Calculated properties

tetragonal Mg<sub>2</sub>VO<sub>4</sub> (I4<sub>1</sub>/amd) / r²SCAN+U / mean local plus induced spin moment per V atom: 1 μ_B
orthorhombic NiFeTa<sub>4</sub>O<sub>12</sub> (Cmmm) / r²SCAN+U / mean local plus induced spin moment per Ni atom: 2 μ_B / mean local plus induced spin moment per Fe atom: 4 μ_B
monoclinic ZrTiI<sub>6</sub> (C2/m) / r²SCAN+U+rVV10 / mean local plus induced spin moment per Ti atom: 2 μ_B
monoclinic CaMnF<sub>5</sub> (C2/c) / r²SCAN+U / mean local plus induced spin moment per Mn atom: 4 μ_B
monoclinic BaAg(CO<sub>3</sub>)<sub>2</sub> (C2/c) / r2SCAN / mean local plus induced spin moment per Ag atom: 1 μ_B
triclinic Y<sub>2</sub>Co(SO<sub>4</sub>)<sub>2</sub>(TeO<sub>3</sub>)<sub>2</sub> (P-1) / r²SCAN+U / mean local plus induced spin moment per Co atom: 3 μ_B
delafossite AgNiO<sub>2</sub> (R-3m) / r2SCAN / mean local plus induced spin moment per Ni atom: 1 μ_B
monoclinic K<sub>2</sub>TlCu<sub>2</sub>Cl<sub>6</sub> (C2/m) / r2SCAN / mean local plus induced spin moment per Cu atom: 0.50 μ_B
AgNi2F6 (P42/mnm) / r²SCAN+U / mean local plus induced spin moment per Ag atom: 1 μ_B / mean local plus induced spin moment per Ni atom: 2 μ_B
orthorhombic HfTiZn<sub>3</sub> (Cmcm) / r2SCAN / mean local plus induced spin moment per Ti atom: 0.66 μ_B